First-principles data

TiSe₂, free-standing 2D crystal, bilayer, parallel stacking, Se over Ti by LDA → electronic DOS in a window of about ±0.2 eV centered on the Fermi energy 0.299 states/eV per atom
tetragonal In in I4/mmm, at 4 GPa by PBEsol → electronic DOS in a window of about ±0.2 eV centered on the Fermi energy 0.431 states/eV per atom, ⟨v_F⟩ 16.10 10⁵ m/s, Voigt–Reuss–Hill shear modulus 7.39 GPa, E_Hill 21.36 GPa, elastic stiffness c11 72.45 GPa, elastic stiffness c12 57.44 GPa [expt.: In (A6 (tetragonal), I4/mmm) at ambient pressure: shear modulus 3.63 GPa; In (I4/mmm) at ambient pressure: Young's modulus 10.8 GPa (in tension), C11 44.5 GPa (single crystal, 293 K), C12 39.5 GPa (single crystal, 293 K)]
tetragonal WSiAs in P4/nmm, in the NbSiAs lattice by r2SCAN+SOC → electronic DOS in a window of about ±0.2 eV centered on the Fermi energy 0.505 states/eV per atom
hexagonal close-packed K by RPBE → electronic DOS in a window of about ±0.2 eV centered on the Fermi energy 0.666 states/eV per atom, ⟨v_F⟩ 8.495 10⁵ m/s, free-carrier plasma energy averaged over all directions 4.618 eV, bare in-plane plasma frequency ω_p,ab 4.606 eV, unscreened plasma frequency along c 4.643 eV, mean ρ_0 × λ over crystal directions 20.89 10⁻¹⁶ Ω m² [expt.: K (Im-3m): plasma energy 3.94 eV (from optical plasma edge, core polarisation neglected), plasma energy 3.9 eV, plasma energy 3.84 eV (300 K, extrapolated from infrared, Drude fit from infrared)]
LuZnSn in F-43m, on the lattice of LuAuSn by optB88-vdW → electronic DOS in a window of about ±0.2 eV centered on the Fermi energy 0.628 states/eV per atom, ⟨v_F⟩ 5.890 10⁵ m/s
L12 Pd3Au in Pm-3m, +1% biaxial strain in the (110) plane by PW91 → electronic DOS in a window of about ±0.2 eV centered on the Fermi energy 1.327 states/eV per atom
MoWAl6 in P4/mmm by PBEsol → electronic DOS in a window of about ±0.2 eV centered on the Fermi energy 0.754 states/eV per atom
antiperovskite Sc3InN in Pm-3m by PBEsol → electronic DOS in a window of about ±0.2 eV centered on the Fermi energy 0.460 states/eV per atom, Voigt–Reuss–Hill shear modulus 88.97 GPa, E_Hill 212.2 GPa, elastic stiffness c11 234.3 GPa, elastic stiffness c12 55.45 GPa, elastic stiffness c44 88.66 GPa
Cu2Al3 in P-3m1, +2% biaxial strain in the (0001) plane by rVV10 → electronic DOS in a window of about ±0.2 eV centered on the Fermi energy 0.311 states/eV per atom, total energy per atom referenced to zero strain 8.376 meV atom⁻¹, mean in-plane stress σ_∥ (positive = tensile) 4.053 GPa
hexagonal MgCuO₂ in P6̄m2, (0001)-plane biaxial strain: +2%, cell clamped out of plane by LDA → electronic DOS in a window of about ±0.2 eV centered on the Fermi energy 0.454 states/eV per atom, ⟨v_F⟩ 2.883 10⁵ m/s, mean in-plane stress σ_∥ (positive = tensile) 5.887 GPa
Li2F in P-3m1 by PW91 → electronic DOS in a window of about ±0.2 eV centered on the Fermi energy 0.136 states/eV per atom
hcp Mg in P6₃/mmc, (0001)-plane biaxial strain: +3%, cell clamped out of plane by PBE → electronic DOS in a window of about ±0.2 eV centered on the Fermi energy 0.450 states/eV per atom, ⟨v_F⟩ 9.317 10⁵ m/s, free-carrier plasma energy averaged over all directions 7.640 eV, bare in-plane plasma frequency ω_p,ab 7.539 eV, unscreened plasma frequency along c 7.839 eV, mean ρ_0 × λ over crystal directions 9.718 10⁻¹⁶ Ω m²